DFT results

Compound & Space group & Theory & Result \\
\hline
CaV(BO3)2 & P-1 & r2SCAN+U shifted to the HSE06 gap & refractive index at 589 nm (at 41° from c) 1.86; refractive index at 589 nm (at 49° from c) 2.00; refractive index at 589 nm (at 29° from a) 2.09 \\
Li2SrPaF8 & I-4 & DFT-r2SCAN & energy of formation -3.86 eV per atom \\